First-principles data

r2SCAN gives BaCa2LaRu in P4/mmm a R at λ = 450 nm of 52 %, a R at λ = 550 nm of 53 %, a R at λ = 633 nm of 53 % and a R at λ = 650 nm of 52 %.